We ran r2SCAN+rVV10 on Ba6IrSb2 [P2_1/c] and found that its nearest-neighbour Ba–Ir distance is 2.96 angstrom and its nearest-neighbour Ba–Sb distance is 3.49 angstrom.
When FeRu4Ga3 [I4/mmm] is calculated with r²SCAN, the nearest-neighbour Fe–Ru distance is 2.58 angstrom and the nearest-neighbour Ru–Ga distance is 2.58 angstrom.
We ran r²SCAN on GdWO4Br [P-1] and found that its nearest-neighbour W–O distance is 1.76 angstrom, its nearest-neighbour Gd–O distance is 2.30 angstrom and its nearest-neighbour Gd–Br distance is 2.93 angstrom.
We ran r²SCAN on LaCu2Zn [Pnma] and found that its nearest-neighbour Cu–Cu distance is 2.54 angstrom, its nearest-neighbour Cu–Zn distance is 2.54 angstrom and its nearest-neighbour La–Cu distance is 2.82 angstrom.
When Y3Ni2Ga2 [Pbcm] is calculated with r²SCAN, the nearest-neighbour Ni–Ga distance is 2.46 angstrom, the nearest-neighbour Y–Ni distance is 2.78 angstrom and the nearest-neighbour Y–Ga distance is 2.94 angstrom.
We ran r2SCAN+U on Co2FeF6 [P4_2/mnm] and found that its nearest-neighbour Co–F distance is 2.01 angstrom and its nearest-neighbour Fe–F distance is 2.02 angstrom.
We ran r2SCAN+rVV10 on Tl2NbSCl5 [I4mm] and found that its nearest-neighbour Nb–S distance is 2.20 angstrom, its nearest-neighbour Nb–Cl distance is 2.40 angstrom and its nearest-neighbour Tl–Cl distance is 3.40 angstrom.
When BiInSeS2 [P2_1/m] is calculated with r2SCAN+rVV10, the nearest-neighbour In–S distance is 2.47 angstrom, the nearest-neighbour In–Se distance is 2.55 angstrom and the nearest-neighbour Bi–S distance is 2.71 angstrom.
When YPd2Ag3 [P6/mmm] is calculated with r²SCAN, the nearest-neighbour Ag–Ag distance is 2.68 angstrom, the nearest-neighbour Pd–Ag distance is 2.78 angstrom and the nearest-neighbour Y–Pd distance is 3.09 angstrom.
We ran r²SCAN on LiZnRhF6 [P4_2nm] and found that its nearest-neighbour Rh–F distance is 1.98 angstrom, its nearest-neighbour Li–F distance is 2.01 angstrom and its nearest-neighbour Zn–F distance is 2.01 angstrom.
When Ti5Rh4Ir [P4/mmm] is calculated with r²SCAN, the nearest-neighbour Ti–Rh distance is 2.64 angstrom and the nearest-neighbour Ti–Ir distance is 2.70 angstrom.
We ran r²SCAN on BaPaUO6 [P-31c] and found that its nearest-neighbour U–O distance is 2.16 angstrom, its nearest-neighbour Pa–O distance is 2.19 angstrom and its nearest-neighbour Ba–O distance is 2.75 angstrom.
When Fr3Ag3As2 [R-3m] is calculated with r2SCAN+rVV10, the nearest-neighbour Ag–As distance is 2.54 angstrom, the nearest-neighbour Fr–As distance is 3.66 angstrom and the nearest-neighbour Fr–Fr distance is 4.03 angstrom.
When BiSc3Te2 [I4/mmm] is calculated with r2SCAN+rVV10, the nearest-neighbour Sc–Te distance is 2.94 angstrom and the nearest-neighbour Bi–Sc distance is 2.95 angstrom.
We ran r2SCAN+rVV10 on SnBi2Po4 [R-3m] and found that its nearest-neighbour Bi–Po distance is 3.15 angstrom and its nearest-neighbour Sn–Po distance is 3.22 angstrom.
When LaPd4In2Sn [R-3m] is calculated with r²SCAN, the nearest-neighbour Pd–In distance is 2.69 angstrom, the nearest-neighbour Pd–Sn distance is 2.70 angstrom and the nearest-neighbour La–Pd distance is 3.21 angstrom.
We ran r²SCAN on LaFe2Al8 [Pbam] and found that its nearest-neighbour Fe–Al distance is 2.33 angstrom, its nearest-neighbour Al–Al distance is 2.62 angstrom and its nearest-neighbour La–Al distance is 3.18 angstrom.
When Ni6Ge5 [C2/m] is calculated with r²SCAN, the nearest-neighbour Ni–Ge distance is 2.34 angstrom.
We ran r2SCAN+rVV10 on C29H28O4 [I-4] and found that its nearest-neighbour C–H distance is 1.08 angstrom, its nearest-neighbour C–O distance is 1.36 angstrom and its nearest-neighbour C–C distance is 1.39 angstrom.
We ran r²SCAN on Y2AsSe [R-3m] and found that its nearest-neighbour Y–As distance is 2.85 angstrom and its nearest-neighbour Y–Se distance is 2.95 angstrom.
We ran r2SCAN+rVV10 on Sb2Se [P1] and found that its nearest-neighbour Sb–Se distance is 2.57 angstrom and its nearest-neighbour Sb–Sb distance is 2.89 angstrom.
We ran r2SCAN+U on Cs4TlNp3O12 [I4/mmm] and found that its nearest-neighbour Np–O distance is 1.83 angstrom, its nearest-neighbour Tl–O distance is 2.63 angstrom and its nearest-neighbour Cs–O distance is 3.17 angstrom.
When Pd4Cu3Au [Pmma] is calculated with r²SCAN, the nearest-neighbour Pd–Cu distance is 2.63 angstrom and the nearest-neighbour Pd–Au distance is 2.70 angstrom.
We ran r²SCAN on YSc2Zn2 [P4/mbm] and found that its nearest-neighbour Zn–Zn distance is 2.79 angstrom, its nearest-neighbour Sc–Zn distance is 2.87 angstrom and its nearest-neighbour Y–Zn distance is 3.10 angstrom.
When Ga7AlSb8 [F-43m] is calculated with r2SCAN+rVV10, the nearest-neighbour Ga–Sb distance is 2.64 angstrom and the nearest-neighbour Al–Sb distance is 2.65 angstrom.
When Nb2Co3Si Laves phase is calculated with r²SCAN, the nearest-neighbour Co–Si distance is 2.35 angstrom and the nearest-neighbour Nb–Co distance is 2.70 angstrom.
We ran r2SCAN+rVV10 on LaAcI4 [P2/m] and found that its nearest-neighbour La–I distance is 3.25 angstrom and its nearest-neighbour Ac–I distance is 3.31 angstrom.
We ran r²SCAN on Ca2MgInN [P4/mmm] and found that its nearest-neighbour Mg–N distance is 2.13 angstrom, its nearest-neighbour Ca–N distance is 2.50 angstrom and its nearest-neighbour Ca–In distance is 3.29 angstrom.
When Ba2CuAu [R3m] is calculated with r2SCAN+rVV10, the nearest-neighbour Cu–Au distance is 2.65 angstrom, the nearest-neighbour Ba–Au distance is 3.35 angstrom and the nearest-neighbour Ba–Cu distance is 3.35 angstrom.
When Fe7(AsO4)6 [P-1] is calculated with r2SCAN+U, the nearest-neighbour As–O distance is 1.64 angstrom and the nearest-neighbour Fe–O distance is 1.87 angstrom.
When KNp4O12 [Im-3m] is calculated with r²SCAN, the nearest-neighbour Np–O distance is 2.07 angstrom and the nearest-neighbour K–O distance is 2.88 angstrom.
We ran r2SCAN+rVV10 on VP2O4Cl7 [P-1] and found that its nearest-neighbour P–O distance is 1.47 angstrom, its nearest-neighbour V–O distance is 1.56 angstrom, its nearest-neighbour P–Cl distance is 1.98 angstrom and its nearest-neighbour V–Cl distance is 2.21 angstrom.